DFT results

With r²SCAN, we obtain for the La-Rh compound LaRh$_3$ (No. 166) a plasma frequency ω$_p$ of 3.7 eV, a r.m.s. band velocity at the Fermi level of 0.31 ×10⁶ m/s, a ħω_ln of 7.2 meV, a ħω̄_2 of 12 meV, an EPC constant λ × second moment of the phonon energy ⟨ω²⟩ of 160 meV² and an energy below which phonons contribute 50% of the EPC constant λ of 6.7 meV.

With r²SCAN+rVV10, we obtain for MgAl$_2$O$_4$(111) with a ScAl$_3$C$_3$(0001) overlayer a separation work of 4.18 J m-2, a minimum atom–atom distance between film and substrate of 2.02 Å and an interface dipole of 1.84 eV.

With HSE06, we obtain for CaO (Fm-3m) a calculated E$_g$ of 5.31 eV. In the lab, CaO (rocksalt, Fm-3m) shows a band gap of 6.9 eV.

Calculations on BeAs2 (P21/c) (at 300 K) with r²SCAN yield a lattice contribution to the thermal conductivity along a within one grain of size 100 nm of 7.3 W/m·K, a κ$_L$ along b in a single 100 nm grain of 10 W/m·K and an intragrain lattice thermal conductivity along c for a grain size of 100 nm of 18 W/m·K.

With r²SCAN+SOC, we obtain for positive charge carriers (holes) in MgIn$_2$Se$_4$ (magnesium indium selenide) (No. 166) (remark: The undoped crystal's own electrons and holes change the coefficient by 10 μV/K or more up to 10¹⁹ per cm³ at 900 K, and the second set's often at heavier doping and lower temperature too. Those values, of which some even have their sign reversed, hang on the gap, and on giving electrons and holes the same relaxation time. r2SCAN usually makes a gap too narrow. HSE06 gives these bands a gap of 1.17 eV) a S at carrier concentration 1e+18 cm⁻³ and T = 300 K of 526 μV K⁻¹, a S at carrier concentration 1e+19 cm⁻³ and T = 300 K of 330 μV K⁻¹, a S at carrier concentration 1e+20 cm⁻³ and T = 300 K of 156 μV K⁻¹ and a S at carrier concentration 1e+21 cm⁻³ and T = 300 K of 81 μV K⁻¹.

Calculations on C6H12O12·2H2O (P-1) with r²SCAN+SOC yield a SOC-induced valence-band spin splitting of 0.00 meV, a linear spin-splitting coefficient for holes of 0.00 eV Å, an energy separation of the spin-split conduction bands of 0.00 meV and a spin-splitting strength α in the conduction band of 0.00 eV Å.

With r²SCAN, we obtain for Nb2VZn (P4/mmm) a hyperbolic spectral bandwidth Δ(ħω) of 0.00 eV and a mean ε2 over 800–2500 nm (interband only, no Drude term) of 41.

With r²SCAN+rVV10, we obtain for Cu$_2$SiTe$_4$ (No. 121) a density of states at the Fermi level with spin-orbit coupling of 0.46 per eV per atom.

With r²SCAN+D3(BJ), we obtain for a nanosheet of TaSnS$_4$ (tantalum tin sulfide) (No. 12) (number of layers: 2) (remark: doubtful) a workfunction of 5.74 eV.

With r²SCAN, we obtain for NiPdAs$_6$ (nickel palladium arsenide) (No. 12) a nickel 3d density of states at the Fermi energy per eV per nickel atom of 0.94, a palladium 4d density of states at the Fermi energy per eV per palladium atom of 0.48, an arsenic 4s density of states at the Fermi energy per eV per arsenic atom of 0.093 and an arsenic 4p density of states at the Fermi energy per eV per arsenic atom of 0.37.

With PBEsol+D3(BJ), we obtain for BaZnInGa2 (Imm2) a formation enthalpy of -0.43 eV per atom.

With r²SCAN+U, we obtain for MnZrO$_3$ (manganese zirconium oxide) (No. 185) an electric field gradient (EFG) V$_{zz}$ at manganese nuclei of -3.20 ×10²¹ V/m², an EFG asymmetry (Mn) of 0.79, a magnitude of e²qQ/h at the Mn site of 25.5 MHz and a maximum manganese nuclear quadrupole resonance (NQR) frequency of 7.00 MHz.

Calculations on Na2CdTiO4 (I-4) with r²SCAN yield a splitting of the top two valence bands of 0.01 eV.

Calculations on Tl$_5$BiF$_8$ (thallium bismuth fluoride) (No. 166) with r²SCAN yield a splitting of the top two valence bands of 0.28 eV.

Calculations on ZnSiP (No. 8) with r²SCAN+rVV10 yield an interband contribution to ε$_2$ at 3 eV of 8.8 and an interband contribution to ε$_2$ at 5 eV of 18.

With r²SCAN, we obtain for the Li-Mg-Hg-Cd compound Li$_2$MgHg$_4$Cd (No. 166) an EFG asymmetry (Cd) of 0.00.

Calculations on C$_{10}$H$_{12}$N$_2$O$_6$S$_2$ (No. 14) with r²SCAN+rVV10 yield an electric field gradient (EFG) V$_{zz}$ at nitrogen nuclei of 8.60 ×10²¹ V/m², an EFG asymmetry (N) of 0.15, a magnitude of e²qQ/h at the N site of 4.25 MHz, a maximum nitrogen nuclear quadrupole resonance (NQR) frequency of 3.35 MHz, an electric field gradient (EFG) V$_{zz}$ at sulfur nuclei of -1.51 ×10²¹ V/m² and an EFG asymmetry (S) of 0.55.

Calculations on the 119Sn Mössbauer spectrum of BaPt2SnSb (P4/nmm) with r²SCAN yield an isomer shift (IS) at the Sn site relative to CaSnO$_3$ or SnO$_2$ of 1.79 mm/s, a Sn Mössbauer ΔE$_Q$ of 0.85 mm/s, an electric field gradient (EFG) V$_{zz}$ at tin nuclei of -10.2 ×10²¹ V/m² and an EFG asymmetry (Sn) of 0.00.

With r²SCAN, we obtain for Ca5Ge3 (I4/mcm) a R(450 nm) of 52 %, a R(550 nm) of 51 %, a R(633 nm) of 40 % and a R(650 nm) of 39 %.

With r²SCAN+rVV10, we obtain for C$_{18}$H$_{20}$CdN$_6$O$_8$ (No. 2) a Cd 4d electron count per atom (filled states) of 10, a centre of gravity of the occupied Cd 4d states with respect to the top of the valence band of -6.32 eV, a C 2p electron count per atom (filled states) of 2.7, a centre of gravity of the occupied C 2p states with respect to the top of the valence band of -4.88 eV, an O 2p electron count per atom (filled states) of 4.9 and a centre of gravity of the occupied O 2p states with respect to the top of the valence band of -3.38 eV.

Calculations on the Ti-Ir-In compound Ti$_5$Ir$_4$In (No. 123) with r²SCAN yield a bulk modulus K of 182 GPa.

With HSE06, we obtain for AgInAl$_4$Te$_8$ (silver indium aluminum telluride) (No. 5) a calculated E$_g$ of 1.23 eV.

Calculations on ordered NiGe$_{0.5}$Si$_{0.5}$ (No. 59) with r²SCAN yield a density of 7.45 g/cc, an energy above the lowest-energy combination of other phases of 132 meV/atom, an energy of cohesion of 4.73 eV per atom and a D(E$_F$) of 0.29 per eV per atom.

Calculations on CsY2CuSe4 (Cmcm) with r²SCAN yield a formation enthalpy of -1.75 eV per atom.

With r²SCAN, we obtain for CaLa$_2$TiO$_6$ (calcium lanthanum titanium oxide) (No. 14) a modulus of elasticity in shear of 69.9 GPa, an E-modulus of 181 GPa, a Poisson's ratio (μ) of 0.30, a density of 5.65 g/cc, an inverse volume compressibility of 150 GPa and a universal elastic anisotropy index of 0.26.

With HSE06, we obtain for NaCuMnTe$_2$ (sodium copper manganese telluride) (No. 156) a maximum site-projected spin moment of 4.469 Bohr magnetons.

Calculations on Y4CO2N (I4/mmm) with r²SCAN yield a Bader volume averaged over Y sites of 13.6 Å^3, a Bader volume averaged over C sites of 18.9 Å^3, a Bader volume averaged over O sites of 13.9 Å^3 and a Bader volume averaged over N sites of 16.4 Å^3.

Calculations on BaSr$_2$SnN (barium strontium tin nitride) (No. 123) with r²SCAN+rVV10 yield a Bader volume averaged over Ba sites of 28.1 Å^3, a Bader volume averaged over Sr sites of 21.2 Å^3, a Bader volume averaged over Sn sites of 58.3 Å^3 and a Bader volume averaged over N sites of 19.8 Å^3.

Calculations on AuHfSiAs (No. 129) with r²SCAN yield a volume per atom of 17.9 Å³ per atom.

Calculations on the Sc-Ir-Cu-Zn compound Sc$_4$Ir$_2$CuZn (No. 166) with r²SCAN yield an average Bader charge of Sc of 1.57 e, an average Bader charge of Ir of -2.37 e, an average Bader charge of Cu of -0.87 e and an average Bader charge of Zn of -0.68 e.

With HSE06, we obtain for a substitutional S impurity at the N site (S$_\text{N}$) in P$_4$ON$_6$ (No. 58) (site multiplicity 8, Wyckoff letter h, frac. coords 0.18 0.88 0.3) a transition level (+/-) above E$_v$ of 3.29 eV and a transition level (+/-) below E$_c$ of 2.73 eV.

With r²SCAN, we obtain for Sr2Cu4Ga3Ge (P-4m2) an interband contribution to ε$_2$ at 3 eV of 5.3 and an interband contribution to ε$_2$ at 5 eV of 6.5.